[r2SCAN] Pd₂PtAg₂ (space group R-3m): minimum palladium–platinum bond distance d_min = 2.79 Å, shortest Ag–Ag distance = 2.80 Å
[r²SCAN+rVV10] Ba₂Ge₂Te₅ (space group Pna2₁): shortest Ge–Ge distance = 2.47 Å, minimum germanium–tellurium bond distance d_min = 2.58 Å, minimum barium–tellurium bond distance d_min = 3.50 Å
[r²SCAN+rVV10] Sr₂ZnAs₂ (space group Cmc2₁): minimum zinc–arsenic bond distance d_min = 2.55 Å, minimum strontium–arsenic bond distance d_min = 3.01 Å
[r2SCAN] Zr₂Ni₉Zn (space group P4/mmm): shortest Ni–Ni distance = 2.48 Å, minimum nickel–zinc bond distance d_min = 2.48 Å, minimum zirconium–nickel bond distance d_min = 2.60 Å
[r2SCAN] Tl₆CdF₈ (space group R-3): minimum cadmium–fluorine bond distance d_min = 2.24 Å, minimum thallium–fluorine bond distance d_min = 2.45 Å
[r²SCAN+rVV10] FeIn₂Te₃Se (space group P1): minimum iron–selenium bond distance d_min = 2.45 Å, minimum iron–tellurium bond distance d_min = 2.63 Å, minimum indium–selenium bond distance d_min = 2.63 Å
[r2SCAN] LaNiPtAl₅ (space group Imm2): minimum nickel–aluminum bond distance d_min = 2.26 Å, minimum platinum–aluminum bond distance d_min = 2.40 Å, minimum lanthanum–nickel bond distance d_min = 3.24 Å
[r2SCAN] ScHf4Zr3N8 (space group R-3m): minimum hafnium–nitrogen bond distance d_min = 2.24 Å, minimum scandium–nitrogen bond distance d_min = 2.28 Å, minimum zirconium–nitrogen bond distance d_min = 2.30 Å